Computed values

Q: What does MACE-MPA-0 (machine-learned potential) give for Sr4Sn3Si (Pmm2) (-1.5% uniaxial strain parallel to [001])?
A: The V/N is 32.8 A^3/atom.

Q: What does r2SCAN+rVV10 give for Cs2Y2ZrS6 (C2/m)?
A: The main component Vzz of the EFG tensor at Zr is -0.60 ×10²¹ V/m², the asymmetry parameter of the electric field gradient at Zr is 0.91, the absolute value of the nuclear quadrupole coupling constant of zirconium is 2.56 MHz and the highest Zr NQR frequency is 0.687 MHz.

Q: What does r2SCAN give for BaY2O4 (Cmcm)?
A: The Y–O nearest-neighbor distance is 2.21 Å and the Ba–O nearest-neighbor distance is 2.60 Å.

Task: estimate the r2SCAN+rVV10 result for Sr2Ca4Sb3F2 (I4/mmm).
Answer: wavelength of the dip in reflectivity 420 nm and reflectance at the dip 30 %

Q: What does r2SCAN+rVV10 give for an AlInAs2(100) [P-4m2] [zincblende (110)]/La2O2Se(01-11) [P-3m1] stack?
A: The work of separation is 0.86 J m⁻², the shortest nearest-neighbor distance across the interface is 1.81 Å and the interface dipole is 1.97 eV.

Q: What does r2SCAN give for Pd8AuGe2 (Immm)?
A: The Ge 4p electron count per atom (filled states) is 2.6 and the band center ε_4p − EF of occupied Ge states is -4.31 eV.

Task: estimate the LDA result for KB3S5 (P1).
Answer: conduction-band effective mass 1.12 m_e

Q: What does r2SCAN+U give for FeIrO2 (R-3m)?
A: The shear elastic modulus is 108 GPa and the E-modulus is 280 GPa.

Q: What does PBEsol give for LaPd2SbAs (Cmcm) (on the lattice of LaMn2SbAs)?
A: The mean density of states in a window of roughly ±0.2 eV centred on EF is 0.750 states/eV per atom.

Task: estimate the MACE-MPA-0 (machine-learned potential) result for the (010) surface plane of TaNb2Mo2Si10 (Fmmm) (8.0 Å thin film).
Answer: E_surf 2.13 J m⁻²

Task: estimate the r2SCAN+D3(BJ) result for Sc2YGaN4 (R3m).
Answer: conduction-band effective mass 0.35 m_e

Q: What does r2SCAN give for NaLaSn2O6 (R3) (remark: doubtful)?
A: The V/N is 12.8 A^3/atom.

Q: What does r2SCAN+U give for Eu(SCN)2 (C2/c)?
A: The Curie temp. is 3.1 K, the TMF is 4.4 K, the TCW is 4.4 K, the spin-wave exchange stiffness D is 1.3 meV Å² and the A_exch is 0.03 pJ/m.

Q: What does r2SCAN give for CrFe2Rh (Pmm2)?
A: The net magnetic moment μ is 0.77 μB/atom.

Q: What does r2SCAN+U give for Rb2Pu2Br7 (Cmmm)?
A: The main component Vzz of the EFG tensor at Rb is 4.20 ×10²¹ V/m², the asymmetry parameter of the electric field gradient at Rb is 0.08, the absolute value of the nuclear quadrupole coupling constant of rubidium is 13.6 MHz and the highest Rb NQR frequency is 6.79 MHz.

Task: estimate the r2SCAN with HSE06 band edges result for S incorporated on the O sublattice (S_O) in rutile GeO2.
Answer: number of unpaired electrons in the +2 charge state 0.00, number of unpaired electrons in the +1 charge state 1 and number of unpaired electrons in the 0 charge state 0.00

Task: estimate the r2SCAN with HSE06 band edges result for O incorporated on the P sublattice (O_P) in anti-bixbyite Mg3P2 (Wyckoff 24d, x = 0.27, y = 0, z = 0.25).
Answer: (+/0) CTL above the VBM 1.99 eV and (+/0) CTL below the CBM 0.25 eV

Q: What does r2SCAN give for the (110) surface of Fe5Si3 (Im-3m) (ending in Fe2Si2 over Fe3Si)?
A: The electron work function is 4.52 eV.

Task: estimate the r2SCAN result for SrCaCu2O4 (Amm2).
Answer: hull distance 26 meV atom⁻¹, cohesion energy 4.83 eV atom⁻¹ and mass density 4.94 g/cm^3

Q: What does r2SCAN give for Zr4Nb2Au3C3 (C2/c)?
A: The plasma energy is 2.86 eV, the rms Fermi velocity ⟨v_F²⟩^(1/2) is 2.94 ×10⁵ m/s, the electrical resistivity times electron MFP is 19.9 ×10⁻¹⁶ Ω m², the min. plasma freq. is 1.65 eV, the ωp,max is 3.42 eV and the ρ × λ (best axis) is 14.7 ×10⁻¹⁶ Ω m².

Q: What does r2SCAN+rVV10 give for Na3NdPm2Te6 (C2/m)?
A: The formation energy is -1.58 eV atom⁻¹.

Task: estimate the HSE06 + spin-orbit coupling result for the interface of In0.375Al0.625P0.9375Sb0.0625 with ZnSe1−xTex (x = 0.3125), (110) orientation, at the in-plane lattice constant of In0.3125Ga0.6875As (remark: this method failed a lab check: barrier for electrons).
Answer: conduction band offset Ec(second layer) − Ec(first layer) -0.0624 eV

Q: What does r2SCAN give for K2MnCrN4 (C2)?
A: The Mn–N nearest-neighbor distance is 1.72 Å, the Cr–N nearest-neighbor distance is 1.73 Å and the K–N nearest-neighbor distance is 2.81 Å.

Task: estimate the r2SCAN result for Ti7SiN8 (Fm-3m).
Answer: absorptive part of the interband relative permittivity at 3 eV 2.8 and absorptive part of the interband relative permittivity at 5 eV 5.9